DFT results

According to r2SCAN meta-GGA, the Ca-Pt-Ga compound Ca5PtGa2 (I4/mcm) has a number of electrons in occupied 5d states per Pt atom of 9.5, a centre of gravity of the occupied Pt 5d states with respect to the Fermi energy of -2.67 eV, a number of electrons in occupied 4s states per Ga atom of 1.5, a centre of gravity of the occupied Ga 4s states with respect to the Fermi energy of -5.92 eV, a number of electrons in occupied 4p states per Ga atom of 3.1 and a centre of gravity of the occupied Ga 4p states with respect to the Fermi energy of -1.46 eV.
According to r2SCAN+rVV10, thallium neodymium holmium sulfide (Tl3Nd2HoS6) (C2/m) has a number of electrons in occupied 6s states per Tl atom of 1.9, an occupied Tl 6s band center relative to the valence band maximum of -4.53 eV, a number of electrons in occupied 6p states per Tl atom of 0.9, a number of electrons in occupied 5d states per Nd atom of 1.8, a number of electrons in occupied 5d states per Ho atom of 1.8 and a number of electrons in occupied 3p states per S atom of 4.7.
At the r2SCAN meta-GGA level, iron molybdenum selenide (FeMo6Se8) (P1) shows a number of electrons in occupied 3d states per Fe atom of 6.4, an occupied Fe 3d band center relative to the valence band maximum of -3.72 eV, a number of electrons in occupied 4d states per Mo atom of 5.2, an occupied Mo 4d band center relative to the valence band maximum of -2.51 eV, a number of electrons in occupied 4p states per Se atom of 4.4 and an occupied Se 4p band center relative to the valence band maximum of -3.44 eV.
At the r2SCAN meta-GGA level, barium palladium oxide (Ba4PdO) (Cmcm) shows a number of electrons in occupied 5p states per Ba atom of 5.9, a centre of gravity of the occupied Ba 5p states with respect to the Fermi energy of -14.22 eV, a number of electrons in occupied 4d states per Pd atom of 9.7, a centre of gravity of the occupied Pd 4d states with respect to the Fermi energy of -2.56 eV, a number of electrons in occupied 2p states per O atom of 5.3 and a centre of gravity of the occupied O 2p states with respect to the Fermi energy of -3.76 eV.
According to r2SCAN meta-GGA, the Ag-Au-In compound Ag4Au2In (C2/m) has a number of electrons in occupied 4d states per Ag atom of 9.9, a centre of gravity of the occupied Ag 4d states with respect to the Fermi energy of -4.71 eV, a number of electrons in occupied 5d states per Au atom of 9.7, a centre of gravity of the occupied Au 5d states with respect to the Fermi energy of -4.41 eV, a number of electrons in occupied 5s states per In atom of 1.5 and a centre of gravity of the occupied In 5s states with respect to the Fermi energy of -5.58 eV.
At the r2SCAN meta-GGA level, BaScCo4P4 (P4/mmm) shows a number of electrons in occupied 5p states per Ba atom of 6.0, a centre of gravity of the occupied Ba 5p states with respect to the Fermi energy of -13.72 eV, a number of electrons in occupied 3d states per Sc atom of 2.0, a centre of gravity of the occupied Sc 3d states with respect to the Fermi energy of -2.73 eV, a number of electrons in occupied 3d states per Co atom of 8.0 and a centre of gravity of the occupied Co 3d states with respect to the Fermi energy of -2.34 eV.
According to r2SCAN meta-GGA, scandium ruthenium rhodium germanide (Sc3RuRh2Ge3) (Amm2) has a number of electrons in occupied 4s states per Ge atom of 1.4, a centre of gravity of the occupied Ge 4s states with respect to the Fermi energy of -9.29 eV, a number of electrons in occupied 4p states per Ge atom of 3.1 and a centre of gravity of the occupied Ge 4p states with respect to the Fermi energy of -3.19 eV.
At the r2SCAN+rVV10 level, Na3NpGe2Te6 (C2/m) shows a number of electrons in occupied 6d states per Np atom of 2.4, a number of electrons in occupied 5f states per Np atom of 4.0, a centre of gravity of the occupied Np 5f states with respect to the Fermi energy of -1.06 eV, a number of electrons in occupied 4s states per Ge atom of 1.8, a centre of gravity of the occupied Ge 4s states with respect to the Fermi energy of -6.94 eV and a number of electrons in occupied 4p states per Ge atom of 2.1.
At the r2SCAN meta-GGA level, BaMnPtO6 (P312) shows a number of electrons in occupied 2p states per O atom of 4.9 and an occupied O 2p band center relative to the valence band maximum of -3.01 eV.
At the r2SCAN meta-GGA level, AgAuCr2Se4 (P-6m2) shows a number of electrons in occupied 4d states per Ag atom of 9.8, an occupied Ag 4d band center relative to the valence band maximum of -4.13 eV, a number of electrons in occupied 5d states per Au atom of 9.6, an occupied Au 5d band center relative to the valence band maximum of -3.20 eV, a number of electrons in occupied 3d states per Cr atom of 4.7 and an occupied Cr 3d band center relative to the valence band maximum of -2.43 eV.
At the r2SCAN+rVV10 level, C12H11CuIN3O (P-1) shows a number of electrons in occupied 2p states per N atom of 3.1, an occupied N 2p band center relative to the valence band maximum of -5.91 eV, a number of electrons in occupied 1s states per H atom of 0.6, an occupied H 1s band center relative to the valence band maximum of -7.20 eV, a number of electrons in occupied 5p states per I atom of 5.6 and an occupied I 5p band center relative to the valence band maximum of -2.22 eV.
At the r2SCAN+rVV10 level, thallium actinium uranium telluride (Tl3AcU2Te6) (C2/m) shows a number of electrons in occupied 6d states per U atom of 2.0, a number of electrons in occupied 5f states per U atom of 3.2, an occupied U 5f band center relative to the valence band maximum of -0.35 eV, a number of electrons in occupied 5s states per Te atom of 1.7, an occupied Te 5s band center relative to the valence band maximum of -11.16 eV and a number of electrons in occupied 5p states per Te atom of 4.4.
According to r2SCAN meta-GGA, Ca2MnCrN4 (Pmmn) has a number of electrons in occupied 3d states per Mn atom of 5.3, a centre of gravity of the occupied Mn 3d states with respect to the Fermi energy of -3.15 eV, a number of electrons in occupied 3d states per Cr atom of 4.3, a centre of gravity of the occupied Cr 3d states with respect to the Fermi energy of -4.60 eV, a number of electrons in occupied 2p states per N atom of 4.3 and a centre of gravity of the occupied N 2p states with respect to the Fermi energy of -3.77 eV.
According to r2SCAN meta-GGA, scandium rhodium palladium boride (ScRh2PdB) (P4/mmm) has a number of electrons in occupied 2p states per B atom of 2.4 and a centre of gravity of the occupied B 2p states with respect to the Fermi energy of -4.96 eV.
At the r2SCAN+rVV10 level, strontium lead chloride (Sr3PbCl8) (I4/mmm) shows a number of electrons in occupied 6s states per Pb atom of 2.0, an occupied Pb 6s band center relative to the valence band maximum of -5.68 eV, a number of electrons in occupied 6p states per Pb atom of 1.2, a number of electrons in occupied 3p states per Cl atom of 5.7 and an occupied Cl 3p band center relative to the valence band maximum of -1.51 eV.
According to r2SCAN meta-GGA, potassium palladium fluoride (KPd2F5) (Pnma) has a number of electrons in occupied 3p states per K atom of 6.0, an occupied K 3p band center relative to the valence band maximum of -12.44 eV, a number of electrons in occupied 4d states per Pd atom of 8.4, an occupied Pd 4d band center relative to the valence band maximum of -2.34 eV, a number of electrons in occupied 2p states per F atom of 5.6 and an occupied F 2p band center relative to the valence band maximum of -4.87 eV.
At the r2SCAN meta-GGA level, GaNaTeO5 (C2/c) shows a number of electrons in occupied 5p states per Te atom of 1.2, an occupied Te 5p band center relative to the valence band maximum of -5.47 eV, a number of electrons in occupied 2p states per O atom of 5.0 and an occupied O 2p band center relative to the valence band maximum of -2.22 eV.
According to r2SCAN+rVV10, AsP3 (Cm) has a number of electrons in occupied 4s states per As atom of 1.7, an occupied As 4s band center relative to the valence band maximum of -11.27 eV, a number of electrons in occupied 4p states per As atom of 3.1, an occupied As 4p band center relative to the valence band maximum of -4.66 eV, a number of electrons in occupied 3p states per P atom of 3.3 and an occupied P 3p band center relative to the valence band maximum of -4.74 eV.
At the r2SCAN meta-GGA level, the La-Ru-Ag compound La5RuAg (C2/c) shows a number of electrons in occupied 5d states per La atom of 2.3, a centre of gravity of the occupied La 5d states with respect to the Fermi energy of -1.32 eV, a number of electrons in occupied 4f states per La atom of 0.1, a centre of gravity of the occupied La 4f states with respect to the Fermi energy of -1.38 eV, a number of electrons in occupied 4d states per Ru atom of 7.3 and a centre of gravity of the occupied Ru 4d states with respect to the Fermi energy of -2.29 eV.
At the r2SCAN meta-GGA level, the Ca-Pt-Ag-Sn compound Ca2Pt3AgSn4 (P-4m2) shows a number of electrons in occupied 5p states per Sn atom of 3.0 and a centre of gravity of the occupied Sn 5p states with respect to the Fermi energy of -3.28 eV.
According to r2SCAN+rVV10, rubidium europium bromide (RbEuBr3) (I4/mcm) has a number of electrons in occupied 4p states per Rb atom of 6.0, an occupied Rb 4p band center relative to the valence band maximum of -13.00 eV, a number of electrons in occupied 5d states per Eu atom of 1.3, a number of electrons in occupied 4f states per Eu atom of 7.0, an occupied Eu 4f band center relative to the valence band maximum of -0.11 eV and a number of electrons in occupied 4p states per Br atom of 5.5.
According to r2SCAN meta-GGA, lanthanum gallium garnet (Ia-3d) has a number of electrons in occupied 4p states per Ga atom of 0.7, an occupied Ga 4p band center relative to the valence band maximum of -2.98 eV, a number of electrons in occupied 2p states per O atom of 4.9 and an occupied O 2p band center relative to the valence band maximum of -1.77 eV.
According to r2SCAN meta-GGA, the Nb-Mn-In compound Nb3Mn8In (Cm) has a number of electrons in occupied 4d states per Nb atom of 4.4, a centre of gravity of the occupied Nb 4d states with respect to the Fermi energy of -2.00 eV, a number of electrons in occupied 3d states per Mn atom of 5.7, a centre of gravity of the occupied Mn 3d states with respect to the Fermi energy of -2.91 eV, a number of electrons in occupied 5s states per In atom of 1.2 and a centre of gravity of the occupied In 5s states with respect to the Fermi energy of -6.63 eV.
According to r2SCAN+rVV10, MgSrBaSbP (Cmc21) has a number of electrons in occupied 5p states per Ba atom of 6.0, an occupied Ba 5p band center relative to the valence band maximum of -13.40 eV, a number of electrons in occupied 5s states per Sb atom of 1.8, an occupied Sb 5s band center relative to the valence band maximum of -8.36 eV, a number of electrons in occupied 5p states per Sb atom of 4.9 and an occupied Sb 5p band center relative to the valence band maximum of -1.42 eV.